Calculated properties

| Crystal | Symmetry | Case | experiment | Theory | Result |
|---|---|---|---|---|---|
| sodium iron selenide (NaFeSe$_{2}$) | C2/c, No. 15 | - | - | r²SCAN | D$_{calc}$ 3.99 g/cm³; decomposition energy (negative if stable) -18 meV/atom; cohesive energy E$_{c}$ 3.49 eV per atom |
| potassium vanadium arsenide (KVAs) | P4/nmm, No. 129 | - | - | r²SCAN | D$_{calc}$ 3.65 g/cm³; cohesive energy E$_{c}$ 3.32 eV per atom; DOS at the Fermi level 0.28 per eV per atom |
| Cu3Au-type ZrIr$_{3}$ | - | - | a = 3.94 Å (L1_2) | GGA-PBEsol | D$_{calc}$ 18.22 g/cm³; mean nearest-neighbour distance 2.781 Å; a-axis length 3.933 Å; mean distance d$_{avg}$ of the 12 nearest atoms from the Zr site 2.781 Å |
| SrCaFeNbO₆ | F4̄3m | - | - | r2SCAN+U | D$_{calc}$ 5.00 g/cm³; decomposition energy (negative if stable) 58 meV/atom |
| strontium calcium manganese oxide (SrCaMn$_{2}$O$_{6}$) | Pmn2$_{1}$, No. 31 | - | - | r²SCAN | D$_{calc}$ 5.22 g/cm³; decomposition energy (negative if stable) 37 meV/atom; cohesive energy E$_{c}$ 5.33 eV per atom |
| Rb2Sn2O3 | R-3m | - | - | GGA-PBE | D$_{calc}$ 4.40 g/cm³; decomposition energy (negative if stable) -64 meV/atom; cohesive energy E$_{c}$ 3.88 eV per atom |
| strontium lanthanum carbide (SrLaC$_{3}$) | I2$_{1}$3, No. 199 | - | - | r²SCAN | D$_{calc}$ 4.91 g/cm³; cohesive energy E$_{c}$ 5.88 eV per atom; DOS at the Fermi level 0.28 per eV per atom |
| body-centered cubic potassium | - | biaxially strained by -0.8% in the (110) plane | unstrained K (bcc, Im-3m): density 870 kg/m³ (293 K) | GGA-PBEsol | D$_{calc}$ 0.923 g/cm³; mean nearest-neighbour distance 4.482 Å; shortest bond length from K to its first coordination sphere 4.482 Å; maximum distance from K to its first-shell neighbors 4.527 Å; lattice strain perpendicular to the (110) planes 0.682 % |
| InPS$_{4}$ | I$\bar{4}$, No. 82 | - | density 3.177 g/cm³ (tetragonal, calculated from X-ray cell) | r2SCAN+rVV10 | D$_{calc}$ 3.15 g/cm³; decomposition energy (negative if stable) 1 meV/atom; cohesive energy E$_{c}$ 3.57 eV per atom |
| KPtTl intermetallic | Pnma, No. 62 | - | - | r²SCAN | D$_{calc}$ 9.29 g/cm³; decomposition energy (negative if stable) 9 meV/atom; DOS at the Fermi level 0.29 per eV per atom |
| yttrium platinum arsenide (Y$_{3}$Pt$_{3}$As$_{2}$) | P$\bar{6}$2m, No. 189 | - | - | r²SCAN | D$_{calc}$ 10.32 g/cm³; decomposition energy (negative if stable) 92 meV/atom; cohesive energy E$_{c}$ 5.74 eV per atom; DOS at the Fermi level 0.56 per eV per atom |
| TiHg intermetallic | P4/nmm, No. 129 | - | - | r2SCAN+rVV10 | D$_{calc}$ 11.04 g/cm³; cohesive energy E$_{c}$ 2.90 eV per atom; DOS at the Fermi level 0.69 per eV per atom |
| thulium nickel germanide (TmNiGe$_{3}$) | Cmmm, No. 65 | - | - | r²SCAN | D$_{calc}$ 8.48 g/cm³; decomposition energy (negative if stable) -4 meV/atom; DOS at the Fermi level 0.24 per eV per atom |
| BaGa$_{2}$PH$_{2}$ | Cm, No. 8 | - | - | r²SCAN | D$_{calc}$ 4.33 g/cm³; cohesive energy E$_{c}$ 3.14 eV per atom |
| Fe$_{2}$NiGa intermetallic | F$\bar{4}$3m, No. 216 | - | - | r²SCAN | D$_{calc}$ 8.52 g/cm³; decomposition energy (negative if stable) 26 meV/atom; cohesive energy E$_{c}$ 4.39 eV per atom; DOS at the Fermi level 0.41 per eV per atom |
| nickel cobalt fluoride (NiCoF$_{6}$) | C2/m, No. 12 | - | - | r2SCAN+U | D$_{calc}$ 4.02 g/cm³; decomposition energy (negative if stable) 32 meV/atom |